DFT results

Ba2CdTe2F2 [P-4m2] was studied in r2SCAN+rVV10 shifted to the HSE06 gap, where its refractive index at 589 nm (across c) equals 2.49 and its refractive index at 589 nm (along c) equals 2.39.